Calculated properties

compound & symmetry & functional & depth of the opposite-spin VBM below the overall VBM [eV] & CBM offset between the two spin channels [eV] \\
\hline
KNaPuSe3 & P21/m & r²SCAN+rVV10 & 0.41 & 1.49 \\
CoFeAlO4 & P4122 & r²SCAN+U & 0.65 & 1.69 \\
trigonal AgMgCrF6 & #163 & r²SCAN+U & 0.08 & 0.40 \\
rhombohedral AgVI3 & #148 & r²SCAN+U+rVV10 & 0.64 & 0.07 \\